DFT results

- beta-tellurium trioxide, Sn-on-Te substitution, 1 in 8: DFT-HSE06 ΔE_sub 3.0 eV
- LiBaSb in P63/mmc: r²SCAN+rVV10 average vibrational frequency of the lithium atoms 292 1/cm, average vibrational frequency of the barium atoms 76 1/cm, average vibrational frequency of the antimony atoms 89 1/cm
- Sr3Mg2Cu2Sb4 in P-3m1: r²SCAN and r²SCAN+rVV10 electronic part of the relative permittivity (ε_el) 10.7, ε_ion 5.11, refractive index 3.26, birefringence δ 0.337, reflectance R (hν < E_g) 0.282, electronic polarizability 55.0 Å³ per formula unit
- RhPS in Pbca: DFT-HSE06 computed minimum direct band gap 2.13 eV, computed E_g^SOC 2.03 eV
- Cu2AlBSe4 in I-4, Be on B's site, in the growth that favours it most: r²SCAN with HSE06 band edges formation energy E_f of the defect with charge 0 for a Fermi level at the top of the valence band 0.54 eV, formation energy E_f of the defect with charge -1 for a Fermi level at the top of the valence band 0.64 eV
- YTa2CrC4 in Cmcm: DFT-r2SCAN magnetization M 0.0 μB per atom
- GaPSeS3 in P1, interstitial Se: DFT-HSE06 (remark: further charges may be stable) transition level ε(2+/0) measured from the VBM 0.60 eV, transition level ε(2+/0) measured down from the CBM 2.53 eV, transition level ε(0/2−) measured from the VBM 3.04 eV, transition level ε(0/2−) measured down from the CBM 0.10 eV
- C8H7BrO3 in C2/c: DFT-HSE06 computed bandgap 3.7 eV
- Sm3OsO7 in Cmcm: DFT-r2SCAN B_0 148 GPa
- Ba3MgZn2Cu6 in C2/m: r²SCAN+SOC (remark: doubtful: it includes the strain energy of another functional's geometry) mixing enthalpy with respect to R-3m BaMgCu2 and R-3m BaZnCu2 5.838 meV/atom
- La2Rh2Zn3 in C2/m: DFT-r2SCAN product of resistivity and electron mean free path along the least favourable axis 26.3 ×10⁻¹⁶ Ω m²
- C7H9NO2 in P-1: r²SCAN+rVV10 elastic modulus c11 38.8 GPa, elastic modulus c12 13.7 GPa, elastic modulus c13 9.2 GPa, elastic modulus c22 20.6 GPa, elastic modulus c23 6.8 GPa, elastic modulus c33 38.0 GPa
- LuTaN2O in Fmm2: SCAN mean atomic volume 12 Å^3/atom
- Hg(AsF6)Cl in C2: DFT-r2SCAN average electron effective mass 0.49 m0
- K4Al2Nb11O20F in I4/mmm: DFT-r2SCAN elastic modulus c11 291 GPa, elastic modulus c12 120 GPa, elastic modulus c13 83.1 GPa, elastic modulus c33 254 GPa, elastic modulus c44 76.6 GPa, elastic modulus c66 108 GPa
- TaRhSn in F-43m, (100) surface, ending in half a plane of Rh over TaSn: DFT-r2SCAN surface energy γ 2.3 J m⁻²